First-principles data

In on Hf's site next to interstitial F in monoclinic HfO2 (space group P21/c) was studied in hybrid DFT (HSE06) (remark: In_Hf–F_i(0) can rearrange into a lower defect; the host may rearrange around In_Hf–F_i(0); In_Hf–F_i can rearrange into a lower defect; the host may rearrange around F_i(0); F_i can rearrange into a lower defect), where its binding energy (positive if they attract) (between neutral defects) equals 1.76 eV.